DFT results

Calculations on SrNi2Ge2 (space group I4/mmm) with r²SCAN yield a unit-cell volume of 178.4 Å³, a number of atoms in the cell of 10 and a volume per atom of 17.84 Å³.
Calculations on Fe13CoIr2 (space group P4/mmm) with HSE yield a cell volume of 200.7 Å³ and a number of atoms in the cell of 16.
With r²SCAN, we obtain for BaNiAs (space group Pnma) a cell volume V (12 atoms) of 293.8 Å³ and a volume per atom of 24.48 Å³.
With r2SCAN+rVV10, we obtain for Sn2P2Te5 (space group P-3m1) a volume of the conventional unit cell of 254.3 Å³, a number of atoms in the cell of 9 and a volume per atom of 28.26 Å³.
Calculations on Ta4Pt (space group C2/m) with HSE yield a cell volume V of 172.7 Å³, a number of atoms in the cell of 10 and a volume per atom of 17.27 Å³.
With HSE, we obtain for NaCd2InTe4 (space group I-42m) a unit-cell volume of 591.0 Å³ and a number of formula units Z of 2.
Calculations on Y5CoB (space group P4/nmm) with r²SCAN yield a unit cell volume (Z = 2) of 359.4 Å³.
Calculations on BaLu2ZnO5 (space group Immm) with r2SCANh yield a unit-cell volume (Z = 2) of 239.9 Å³.
Calculations on LiBaGaSb2 (space group I-4m2) with r²SCAN yield a unit-cell volume (Z = 2) of 281.0 Å³ and a volume per atom of 28.10 Å³.
With r²SCAN, we obtain for dipotassium ditungstate (K2W2O7) (space group P2_1/c) a volume of the conventional unit cell of 320.5 Å³ and a number of atoms in the cell of 22.
With r²SCAN, we obtain for Pt8In2P (space group P4/mmm) a volume of the conventional unit cell of 175.0 Å³ and a number of formula units Z of 1.
Calculations on VMo3Cu4Al4 (space group I4mm) with r2SCAN+SOC yield a unit cell volume (Z = 2) of 332.8 Å³ and a volume per atom of 13.87 Å³.